Computed values

compound	symmetry	theory	result
CrTi₂MoO₈	Imm2	DFT-PBE	volume of the conventional unit cell (Z = 2) 256.1 Å³
Ti12Fe12N5	F-43m	DFT-r2SCAN	unit-cell volume (116 atoms) 1404 Å³
LaPdNiZn	R3m	vdW-DF3-opt1	volume of the conventional unit cell (hexagonal axes, Z = 3) 225.4 Å³
InAlP₂	P4̄m2	DFT-PBE	volume of the unit cell 93.78 Å³; number of formula units Z 1
ZnPtAs2	R3m	MACE-MPA-0 (machine-learned potential)	conventional cell volume (hexagonal axes, 12 atoms) 277.9 Å³
B₂NAs	P1	GFN1-xTB (tight binding)	unit cell volume (4 atoms) 42.13 Å³; volume per atom 10.53 Å³
Sr3Cr2O8	R-3m	r2SCAN+D3	unit cell volume (hexagonal axes, Z = 3) 533.5 Å³
ScIr2Si2	P21/c	DFT-r2SCAN	conventional cell volume (20 atoms) 296.6 Å³; volume per atom 14.83 Å³
rock-salt ScS	Fm-3m	rev-vdW-DF2	conventional cell volume (8 atoms) 139.0 Å³
ordered Ge₁.₅Si₁.₅N₄	R3	DFT-r2SCAN	cell volume V (hexagonal axes, 42 atoms) 436.7 Å³
MgSr₂Al₇	P4̄m2	DFT (LDA)	cell volume V 217.8 Å³; number of formula units Z 1; volume per atom 21.78 Å³
ordered PtI₀.₅Br₁.₅	Cc	HSE06+D3	unit cell volume (24 atoms) 625.2 Å³; volume per atom 26.05 Å³